Q: What does MACE-MPA-0 (machine-learned potential) give for rutile SnO2?
A: The volume of the unit cell is 75.20 Å³, the number of formula units Z is 2 and the volume per atom is 12.53 Å³.

Task: estimate the GGA-PBE result for Cr3Be [Pm-3n].
Answer: volume of the unit cell (Z = 2) 85.28 Å³

Task: estimate the HSE result for Cs4Zn4As3P [No. 44].
Answer: volume of the unit cell 735.3 Å³ and number of atoms in the cell 24

Q: What does r²SCAN give for CoBeB [No. 9]?
A: The volume of the unit cell is 182.2 Å³, the number of formula units Z is 8 and the volume per atom is 7.590 Å³.

Q: What does r2SCAN+D3(BJ) give for sphalerite-type CdTe?
A: The volume of the unit cell (8 atoms) is 274.6 Å³.

Q: What does PBE+D3(BJ) give for Sb2AsClBr2 [No. 31]?
A: The volume of the unit cell is 331.3 Å³ and the number of atoms in the cell is 12.

Q: What does r²SCAN give for Na2AlGaTe4 [Pc]?
A: The volume of the unit cell is 541.4 Å³ and the number of atoms in the cell is 16.

Task: estimate the PET-OMat-S (machine-learned potential) result for body-centered cubic Ti.
Answer: volume of the unit cell 34.48 Å³, number of atoms in the cell 2 and volume per atom 17.24 Å³

Q: What does r²SCAN give for Ga4V2O9 [No. 165]?
A: The volume of the unit cell (Z = 2) is 294.9 Å³.

Q: What does SevenNet-0 (machine-learned potential) give for W2MoSi6 [No. 12]?
A: The volume of the unit cell is 246.2 Å³ and the number of atoms in the cell is 18.

Task: estimate the GGA-PBE result for InAl3P2As2 [No. 25].
Answer: volume of the unit cell 187.7 Å³, number of formula units Z 1 and volume per atom 23.47 Å³

Q: What does r²SCAN give for Ta3Nb3V2Ir8Ge8 [Pmm2]?
A: The volume of the unit cell (24 atoms) is 419.3 Å³.

Task: estimate the HSE result for ZrTi3Pt4Pd8 [I4/mmm].
Answer: volume of the unit cell 481.5 Å³ and number of atoms in the cell 32

Task: estimate the PBE+D3(BJ) result for As2Te3 [C2/m].
Answer: volume of the unit cell (20 atoms) 549.0 Å³ and volume per atom 27.45 Å³

Task: estimate the r²SCAN result for Ac3Cu4Ge4 [No. 71].
Answer: volume of the unit cell (22 atoms) 478.7 Å³

Q: What does r²SCAN give for BiIr2SbS2 [P21]?
A: The volume of the unit cell (12 atoms) is 230.5 Å³.

Task: estimate the GGA-PBEsol result for Cd5Mn3Se4Te4 [No. 160] (remark: not the ground state).
Answer: volume of the unit cell (hexagonal axes, 48 atoms) 1420 Å³

Task: estimate the HSE result for CuAuAgIn [No. 131].
Answer: volume of the unit cell 137.4 Å³, number of formula units Z 2 and volume per atom 17.18 Å³

Task: estimate the r²SCAN result for ScCoB4 [No. 55].
Answer: volume of the unit cell 205.4 Å³ and number of atoms in the cell 24

Q: What does r2SCAN0 give for KH2PO3S [No. 8]?
A: The volume of the unit cell is 228.0 Å³ and the number of atoms in the cell is 16.

Q: What does DFT-LDA give for Cd3Zn5O8 [No. 38]?
A: The volume of the unit cell is 410.3 Å³ and the number of formula units Z is 2.

Q: What does r2SCAN+rVV10 give for Fe2PdS4 [No. 166]?
A: The volume of the unit cell (hexagonal axes) is 340.8 Å³, the number of atoms in the cell is 21 and the volume per atom is 16.23 Å³.

Q: What does r²SCAN give for Cd2Zn4STe2Se3 [No. 8]?
A: The volume of the unit cell (Z = 2) is 625.0 Å³ and the volume per atom is 26.04 Å³.

Q: What does r²SCAN give for CsTlHfF6 [No. 149]?
A: The volume of the unit cell (Z = 1) is 212.8 Å³.

Task: estimate the PBEsol+SOC result for UWN4 [No. 123].
Answer: volume of the unit cell 64.15 Å³, number of atoms in the cell 6 and volume per atom 10.69 Å³

Task: estimate the PET-MAD-S 1.6 (machine-learned potential) result for CsCl-type InLa [No. 221].
Answer: volume of the unit cell 61.03 Å³, number of atoms in the cell 2 and volume per atom 30.52 Å³

Q: What does HSE give for Ba6ZrO8 [No. 225]?
A: The volume of the unit cell (60 atoms) is 1241 Å³.

Q: What does r²SCAN give for CdHgZn6S8 [No. 156]?
A: The volume of the unit cell is 335.6 Å³ and the number of formula units Z is 1.

Task: estimate the mBEEF result for ScPtPd2 [No. 123].
Answer: volume of the unit cell 61.93 Å³ and number of atoms in the cell 4

Q: What does PET-OMat-S (machine-learned potential) give for GaAlSe3 [No. 9]?
A: The volume of the unit cell is 521.3 Å³ and the number of atoms in the cell is 20.

Q: What does PET-MAD-S 1.6 (machine-learned potential) give for In2AlP2As [No. 156]?
A: The volume of the unit cell is 148.6 Å³ and the number of atoms in the cell is 6.

Q: What does r²SCAN give for CaZnUO5 [No. 2]?
A: The volume of the unit cell is 229.0 Å³ and the number of atoms in the cell is 16.